Crystal & Symmetry & Case & Functional & Remark & Calculated energy gap [eV] & measured \\
\hline
δ′-NbN & P63/mmc & -0.8% uniaxial strain along [0001] & HSE12 & - & 0.00 & unstrained NbN (δ, cubic, Fm-3m): band gap 0 eV (a metal, no gap) \\
FHOZn & #62 & +1.5% shear strain between [100] and [010] & MN12-SX & - & 4.58 & unstrained FHOZn (Pna21): optical gap 3.25 eV (298 K, indirect transition assumed in Tauc analysis, UV-Vis Tauc plot) \\
Ba3LaFe2O9 & P-3m1 & - & r2SCAN+U & - & 0.00 & - \\
K₂O₆TaW & #225 & - & r²SCAN & - & 0.00 & - \\
Al₄Ga₂O₉ & #165 & - & GW (G0W0@HSE06) & - & 8.24 & - \\
CLiNiO₇S & #4 & - & HSE & - & 2.07 & - \\
In₃Li & #221 & - & HSE & - & 0.00 & - \\
BeHg₂Te₄Zn & #160 & +2.4% biaxial strain in the (10-10) plane & r2SCAN+D4+SOC & doubtful: the gap is so narrow that the bands may be crossed or inverted & 0.03 & - \\
Hg2CdO2(SO4) & P-1 & - & HSE & - & 3.08 & - \\
In2Al3As3Bi2 & Imm2 & - & HSE & - & 0.22 & - \\
C4H6N2S2Sn & Pmmn & at 1 GPa & HSE06+D3 & - & 4.97 & - \\
AlH₆Lu & #166 & at 8 GPa & LDA & - & 1.82 & - \\
NiRhV₂ & #63 & - & HSE & - & 0.00 & - \\
Al₂CO & #166 & +2.25% biaxial strain in the (10-10) plane & mBJ & - & 1.39 & - \\
HfN₆Y₃Zr₂ & #12 & - & r²SCAN & - & 0.00 & - \\
B₂CS & #122 & - & AM05 & - & 1.20 & - \\
Al₃As₂In₄Sb₅ & #160 & - & CAM-B3LYP & - & 2.37 & - \\
B₂CdO₆Pb & #148 & - & DD-r2SCANH with spin-orbit coupling & - & 3.92 & - \\
CuMoTi(100) surface & #129 & 4.7 Å film & LDA & - & 0.00 & - \\
CaO₆V₂ & #12 & - & DD-r2SCANH & - & 5.70 & - \\
WSnSe4 & Cm & - & rVV10 & - & 0.00 & - \\
BaFe₂GdO₅ & #51 & - & HSE & - & 1.92 & - \\
CaF₁₂Sb₂ & #2 & - & r2SCAN+rVV10 & - & 5.94 & - \\
Ag₂CdSSe₃Si & #8 & +2% biaxial strain in the (001) plane, other dimensions held & HSE & - & 1.35 & - \\
SeZn & #156 & on the lattice of ZnS & optB86b-vdW & - & 1.79 & unstrained SeZn (cubic, F-43m): band gap 2.67 eV (300 K) \\
BiMgRb & #129 & -1.5% biaxial strain in the (110) plane & B1WC & - & 1.18 & - \\
CoHfMnSn & #216 & on the lattice of TiMnCoSn & r2SCAN+rVV10 & doubtful: the run may have ended in a false, metastable or unconverged electronic or spin state & 0.00 & - \\
IrSeSi & #14 & - & HSE & - & 1.65 & - \\
Ca₄Fe₃H₂₂Mg₄ & #215 & - & HSE & - & 3.82 & - \\
chalcopyrite AgAlS₂ & - & on the r2SCAN structure & G0W0@HSE06 & - & 3.72 & band gap 3.13 eV (chalcopyrite) \\
AuInNi₂Sn₂ & #115 & - & HSE & - & 0.00 & - \\
Y3AgSiS7 & P63 & - & HSE & - & 2.78 & - \\